Computed values

When Ca3Mn2O5 (Immm, no. 71) is calculated with r2SCAN+rVV10, the conventional cell volume (Z = 2) is 244.9 Å³ and the volume per atom is 12.24 Å³.
We ran LDA on H2Br3 (Fdd2, no. 43) and found that its conventional cell volume (40 atoms) is 820.7 Å³.
When ZrIrCo4 (F-43m, no. 216) is calculated with PBEsol, the conventional cell volume (24 atoms) is 299.0 Å³.
When CuPd(HCO3)(NO3)3 (P-1, no. 2) is calculated with r2SCAN+U+rVV10, the conventional cell volume (Z = 2) is 438.5 Å³.